crystal  symmetry  method  result
HgGa$_4$As$_4$S  R3m  r2SCAN meta-GGA  vibrational Helmholtz free energy at 50 K 32 meV per atom; vibrational Helmholtz free energy at 100 K 27 meV per atom; vibrational Helmholtz free energy at 298 K -25 meV per atom; vibrational Helmholtz free energy at 600 K -162 meV per atom; vibrational Helmholtz free energy at 1000 K -404 meV per atom
bismuth titanate  Cc  r2SCAN meta-GGA  vibrational Helmholtz free energy at 50 K 58 meV per atom; vibrational Helmholtz free energy at 100 K 56 meV per atom; vibrational Helmholtz free energy at 200 K 43 meV per atom; vibrational Helmholtz free energy at 298 K 23 meV per atom; vibrational Helmholtz free energy at 600 K -77 meV per atom; vibrational Helmholtz free energy at 1000 K -266 meV per atom
CrGeSe3  R-3  r2SCAN+rVV10  vibrational Helmholtz free energy at 50 K 32 meV per atom; vibrational Helmholtz free energy at 100 K 29 meV per atom; vibrational Helmholtz free energy at 200 K 10 meV per atom; vibrational Helmholtz free energy at 298 K -19 meV per atom; vibrational Helmholtz free energy at 600 K -151 meV per atom; vibrational Helmholtz free energy at 1000 K -385 meV per atom
HoCrTeO$_6$  P$\bar{3}$1c  r2SCAN+U  vibrational Helmholtz free energy at 50 K 74 meV per atom; vibrational Helmholtz free energy at 100 K 72 meV per atom; vibrational Helmholtz free energy at 200 K 65 meV per atom; vibrational Helmholtz free energy at 298 K 50 meV per atom; vibrational Helmholtz free energy at 600 K -28 meV per atom; vibrational Helmholtz free energy at 1000 K -187 meV per atom
delafossite silver chromite  R$\bar{3}$m  r2SCAN+U  vibrational Helmholtz free energy at 50 K 66 meV per atom; vibrational Helmholtz free energy at 100 K 64 meV per atom; vibrational Helmholtz free energy at 200 K 54 meV per atom; vibrational Helmholtz free energy at 298 K 38 meV per atom; vibrational Helmholtz free energy at 600 K -50 meV per atom; vibrational Helmholtz free energy at 1000 K -222 meV per atom
Cs2MnV2O6Br2  Cmm2  r2SCAN+U  vibrational Helmholtz free energy at 50 K 52 meV per atom; vibrational Helmholtz free energy at 100 K 46 meV per atom; vibrational Helmholtz free energy at 200 K 25 meV per atom; vibrational Helmholtz free energy at 298 K -5 meV per atom; vibrational Helmholtz free energy at 600 K -135 meV per atom; vibrational Helmholtz free energy at 1000 K -364 meV per atom
Zn$_3$In$_2$F$_8$  C2/m  r2SCAN+rVV10  vibrational Helmholtz free energy at 50 K 40 meV per atom; vibrational Helmholtz free energy at 100 K 36 meV per atom; vibrational Helmholtz free energy at 200 K 18 meV per atom; vibrational Helmholtz free energy at 298 K -9 meV per atom; vibrational Helmholtz free energy at 600 K -133 meV per atom; vibrational Helmholtz free energy at 1000 K -356 meV per atom
GdLu$_3$S$_6$  P2$_1$/m  r2SCAN meta-GGA  vibrational Helmholtz free energy at 50 K 34 meV per atom; vibrational Helmholtz free energy at 100 K 30 meV per atom; vibrational Helmholtz free energy at 200 K 13 meV per atom; vibrational Helmholtz free energy at 298 K -16 meV per atom; vibrational Helmholtz free energy at 600 K -145 meV per atom; vibrational Helmholtz free energy at 1000 K -376 meV per atom
Sr$_3$AcFe$_2$O$_8$  Amm2  r2SCAN+U  vibrational Helmholtz free energy at 50 K 51 meV per atom; vibrational Helmholtz free energy at 100 K 49 meV per atom; vibrational Helmholtz free energy at 200 K 37 meV per atom; vibrational Helmholtz free energy at 298 K 17 meV per atom; vibrational Helmholtz free energy at 600 K -85 meV per atom; vibrational Helmholtz free energy at 1000 K -278 meV per atom
minrecordite (CaZn(CO$_3$)$_2$)  -  r2SCAN meta-GGA  vibrational Helmholtz free energy at 50 K 102 meV per atom; vibrational Helmholtz free energy at 100 K 101 meV per atom; vibrational Helmholtz free energy at 200 K 93 meV per atom; vibrational Helmholtz free energy at 298 K 78 meV per atom; vibrational Helmholtz free energy at 600 K 3 meV per atom; vibrational Helmholtz free energy at 1000 K -145 meV per atom
MgAlF$_6$  Fm$\bar{3}$m  r2SCAN meta-GGA  vibrational Helmholtz free energy at 50 K 55 meV per atom; vibrational Helmholtz free energy at 100 K 53 meV per atom; vibrational Helmholtz free energy at 200 K 42 meV per atom; vibrational Helmholtz free energy at 298 K 22 meV per atom; vibrational Helmholtz free energy at 600 K -77 meV per atom; vibrational Helmholtz free energy at 1000 K -266 meV per atom
Cs2TlFeF6  Fm-3m  r2SCAN+U  vibrational Helmholtz free energy at 50 K 31 meV per atom; vibrational Helmholtz free energy at 100 K 24 meV per atom; vibrational Helmholtz free energy at 200 K -1 meV per atom; vibrational Helmholtz free energy at 298 K -37 meV per atom; vibrational Helmholtz free energy at 600 K -189 meV per atom; vibrational Helmholtz free energy at 1000 K -449 meV per atom
LiNbO3-type magnesium metastannate  -  r2SCAN meta-GGA  vibrational Helmholtz free energy at 50 K 72 meV per atom; vibrational Helmholtz free energy at 100 K 71 meV per atom; vibrational Helmholtz free energy at 200 K 65 meV per atom; vibrational Helmholtz free energy at 298 K 51 meV per atom; vibrational Helmholtz free energy at 600 K -24 meV per atom; vibrational Helmholtz free energy at 1000 K -178 meV per atom
C$_8$H$_{22}$Al$_2$F$_2$N$_2$O$_8$P$_2$  P$\bar{1}$  r2SCAN+rVV10  vibrational Helmholtz free energy at 50 K 211 meV per atom; vibrational Helmholtz free energy at 100 K 210 meV per atom; vibrational Helmholtz free energy at 200 K 204 meV per atom; vibrational Helmholtz free energy at 298 K 194 meV per atom; vibrational Helmholtz free energy at 600 K 146 meV per atom; vibrational Helmholtz free energy at 1000 K 45 meV per atom
Ba$_7$Cl$_2$F$_{12}$  P$\bar{6}$  r2SCAN meta-GGA  vibrational Helmholtz free energy at 50 K 31 meV per atom; vibrational Helmholtz free energy at 100 K 28 meV per atom; vibrational Helmholtz free energy at 200 K 9 meV per atom; vibrational Helmholtz free energy at 298 K -21 meV per atom; vibrational Helmholtz free energy at 600 K -155 meV per atom; vibrational Helmholtz free energy at 1000 K -391 meV per atom
CrVO4-type InPO4  Cmcm  r2SCAN meta-GGA  vibrational Helmholtz free energy at 50 K 89 meV per atom; vibrational Helmholtz free energy at 100 K 88 meV per atom; vibrational Helmholtz free energy at 200 K 80 meV per atom; vibrational Helmholtz free energy at 298 K 66 meV per atom; vibrational Helmholtz free energy at 600 K -8 meV per atom; vibrational Helmholtz free energy at 1000 K -159 meV per atom
TiFeRuGe  F$\bar{4}$3m  r2SCAN meta-GGA  vibrational Helmholtz free energy at 50 K 42 meV per atom; vibrational Helmholtz free energy at 100 K 40 meV per atom; vibrational Helmholtz free energy at 200 K 29 meV per atom; vibrational Helmholtz free energy at 298 K 7 meV per atom; vibrational Helmholtz free energy at 600 K -100 meV per atom; vibrational Helmholtz free energy at 1000 K -300 meV per atom
wurtz-stannite Cu$_2$CdSiS$_4$  -  r2SCAN meta-GGA  vibrational Helmholtz free energy at 50 K 42 meV per atom; vibrational Helmholtz free energy at 100 K 38 meV per atom; vibrational Helmholtz free energy at 200 K 21 meV per atom; vibrational Helmholtz free energy at 298 K -6 meV per atom; vibrational Helmholtz free energy at 600 K -127 meV per atom; vibrational Helmholtz free energy at 1000 K -347 meV per atom
In$_2$O(PO$_4$)  P$\bar{1}$  r2SCAN meta-GGA  vibrational Helmholtz free energy at 50 K 79 meV per atom; vibrational Helmholtz free energy at 100 K 77 meV per atom; vibrational Helmholtz free energy at 200 K 68 meV per atom; vibrational Helmholtz free energy at 298 K 52 meV per atom; vibrational Helmholtz free energy at 600 K -32 meV per atom; vibrational Helmholtz free energy at 1000 K -196 meV per atom
Cd$_3$Se$_2$S  Cc  r2SCAN+rVV10  vibrational Helmholtz free energy at 50 K 25 meV per atom; vibrational Helmholtz free energy at 100 K 18 meV per atom; vibrational Helmholtz free energy at 200 K -8 meV per atom; vibrational Helmholtz free energy at 298 K -45 meV per atom; vibrational Helmholtz free energy at 600 K -203 meV per atom; vibrational Helmholtz free energy at 1000 K -471 meV per atom
Pt$_3$In$_7$  Im$\bar{3}$m  r2SCAN meta-GGA  vibrational Helmholtz free energy at 50 K 19 meV per atom; vibrational Helmholtz free energy at 100 K 12 meV per atom; vibrational Helmholtz free energy at 200 K -16 meV per atom; vibrational Helmholtz free energy at 298 K -56 meV per atom; vibrational Helmholtz free energy at 600 K -224 meV per atom; vibrational Helmholtz free energy at 1000 K -505 meV per atom
Sr2LaRuO6  P2_1/c, No. 14  r2SCAN meta-GGA  vibrational Helmholtz free energy at 50 K 53 meV per atom; vibrational Helmholtz free energy at 100 K 50 meV per atom; vibrational Helmholtz free energy at 200 K 38 meV per atom; vibrational Helmholtz free energy at 298 K 17 meV per atom; vibrational Helmholtz free energy at 600 K -87 meV per atom; vibrational Helmholtz free energy at 1000 K -281 meV per atom
PtAlO4  I41md  r2SCAN meta-GGA  vibrational Helmholtz free energy at 50 K 84 meV per atom; vibrational Helmholtz free energy at 100 K 83 meV per atom; vibrational Helmholtz free energy at 200 K 78 meV per atom; vibrational Helmholtz free energy at 298 K 67 meV per atom; vibrational Helmholtz free energy at 600 K 0.0 meV per atom; vibrational Helmholtz free energy at 1000 K -141 meV per atom
AuAlTe$_2$  Ibam  r2SCAN+rVV10  vibrational Helmholtz free energy at 50 K 24 meV per atom; vibrational Helmholtz free energy at 100 K 16 meV per atom; vibrational Helmholtz free energy at 200 K -14 meV per atom; vibrational Helmholtz free energy at 298 K -54 meV per atom; vibrational Helmholtz free energy at 600 K -220 meV per atom; vibrational Helmholtz free energy at 1000 K -500 meV per atom